{"formula": "MgNi3Si2", "sg": "P63/mmc", "xc": "DFT-PBEsol", "resistivity at 300 K [μΩ cm]": 10}
{"formula": "tetragonal HfGaAl2", "sg": "No. 123", "xc": "DFT (r2SCAN)", "resistivity at 300 K [μΩ cm]": 11}